Simulation summary

crystal; symmetry; method; absorption cross section per unit volume of a small sphere in water from 400 to 700 nm [μm²/μm³]; absorption cross section per unit volume of a small sphere in water from 700 to 1350 nm [μm²/μm³]
Sc10C3Bi4; No. 139; r2SCAN meta-GGA; 13; 9.9
SrGa2Ge2; Pnma; r2SCAN meta-GGA; 7.6; 2.5
ScZrPd2; No. 123; r2SCAN meta-GGA; 29; 5.5
BaAg2BiS4; I-42m; r2SCAN+rVV10; 8.7; 7.4
ScNiRh2; No. 123; r2SCAN meta-GGA; 14; 3.4
Rh2Pt; No. 71; r2SCAN meta-GGA; 7.1; 1.5
Ca8Ag2Al; No. 12; r2SCAN meta-GGA; 52; 5.2
Mg2Pd8Sb; No. 12; r2SCAN meta-GGA; 21; 5.1
SrLa3Pd8; R3m; r2SCAN meta-GGA; 14; 5.3
Ca2Pt4CuGe3; No. 115; r2SCAN meta-GGA; 24; 6.0
TiV3W4; No. 47; r2SCAN meta-GGA; 11; 5.1
Au4GaGe; P4/mmm; r2SCAN meta-GGA; 22; 1.4
La3Rh3Ga8; No. 12; r2SCAN meta-GGA; 15; 4.3
CaAg4In4; I4/m; r2SCAN meta-GGA; 10; 3.0
LaMg5Ni2; No. 71; r2SCAN meta-GGA; 18; 4.8
Sc2IrAuC; P4/mmm; r2SCAN meta-GGA; 20; 7.0
La3In2Ga; No. 164; r2SCAN meta-GGA; 18; 3.7
Ca2Ni3PdAs4; No. 115; r2SCAN meta-GGA; 27; 5.7
Mg5Rh4Pt; No. 123; r2SCAN meta-GGA; 25; 5.1
Hf2TaNi9; No. 123; r2SCAN meta-GGA; 7.4; 1.8
MgIr2Zn3Si2; No. 156; r2SCAN meta-GGA; 13; 6.1
CaZrP2; No. 166; r2SCAN meta-GGA; 17; 4.3
Rh5Ga2Al; No. 55; r2SCAN meta-GGA; 14; 3.7
RhV2S6; No. 12; r2SCAN+rVV10; 11; 3.5
TaMo; No. 11; r2SCAN meta-GGA; 11; 4.1
Nb2RuB2; No. 127; r2SCAN meta-GGA; 11; 4.3
TaPt4Zn3; No. 123; r2SCAN meta-GGA; 17; 4.2
CaNi2In3; No. 63; r2SCAN meta-GGA; 15; 6.2
GdCu5; F-43m; r2SCAN meta-GGA; 18; 7.1
Ca4Au3; No. 166; r2SCAN meta-GGA; 49; 4.5
NbCo4In; F-43m; r2SCAN meta-GGA; 12; 3.7
La2Ga3Si; No. 25; r2SCAN meta-GGA; 14; 3.6